DFT (r2SCAN) predicts that the Au-Zn-Ga compound Au2ZnGa2 [P-3m1, #164] has an interband ε2 at 0.5 eV of 49, an interband ε2 at 0.75 eV of 39, an interband ε2 at 1 eV of 36, an interband ε2 at 1.25 eV of 33, an interband ε2 at 1.5 eV of 30 and an interband ε2 at 2 eV of 31.
r²SCAN+rVV10 predicts that a cubic YN (100)/cubic HfO2 (110) junction has a W_sep of 2.56 J m⁻², a minimum atom–atom distance between film and substrate of 2.26 Å and an interface dipole Δ of -0.66 eV.
DFT (r2SCAN) predicts that the Y-Rh-Li-In compound Y3Rh2LiIn3 [P-62m, #189] has a calculated VBM–CBM gap of 0.00 eV.
r²SCAN+rVV10 with HSE06 band edges predicts that S on O's site in ZnC6H2O4N2·2H2O [P-1] (site 2i at 0.34 0.63 0.32, in equilibrium with the phases into which the crystal would decompose) has a midgap formation energy of 1.14 eV.
r²SCAN+rVV10 gives the (100) surface of CsLiO (cesium lithium oxide) [P2_1/c, #14] a surface electron affinity at the semilocal level of -1.04 eV and a surface ionization energy (IE) calculated with a semilocal XC functional of 2.11 eV.
r²SCAN with HSE06 band edges gives N replacing O (N_{O}) in BaPr2Sc2O7 (barium praseodymium scandium oxide) [P4_2/mnm, #136] (Wyckoff 8j, x = 0.31, y = 0.31, z = 0.29) (remark: further charges may be stable) a number of unpaired electrons in the +3 charge state of 2, a number of unpaired electrons in the +2 charge state of 1, a number of unpaired electrons in the +1 charge state of 0.00, a number of unpaired electrons in the 0 charge state of 1 and a number of unpaired electrons in the -1 charge state of 0.00.
DFT (r2SCAN) gives the Mg-Zr-In compound MgZr2In5 [Pbam, #55] a K0 of 82 GPa.
r²SCAN+rVV10 with HSE06 band edges gives O replacing As (O_{As}) in Sr2MgAs2 (strontium magnesium arsenide) [Cmc2_1, #36] (4a (0, 0.17, 0.73)) a zero-phonon line for hole capture in charge state 0 of 1.35 eV, a relaxation energy for hole capture in charge state 0 of 0.44 eV, a mean phonon energy ħω for hole capture at q = 0 of 27 meV, a lower bound on the electron–phonon coupling strength (Huang–Rhys S) for hole capture at defect charge 0 of 16.7, a crossing-point barrier for nonradiative multiphonon hole capture by the center in charge state 0 of 0.46 eV and a luminescence band maximum for radiative capture of a hole by the defect with charge 0 of 0.91 eV.